Computed values

BeCd3TeS3 [R3m, #160] was studied in DFT-PBEsol, where its calculated minimum direct band gap equals 1.125 eV.
Nb2NiP [P21/m, #11] was studied in DFT-r2SCAN, where its unscreened intraband plasma energy equals 3.37 eV, its lowest principal unscreened plasma frequency equals 2.80 eV, its lowest plasmon energy ħω_pl equals 20.33 eV, its solar absorptance of an opaque sample equals 45 %, its T_lum (film thickness 10 nm) equals 20 % and its width of the energy range where the principal components of Re ε differ in sign equals 0.00 eV.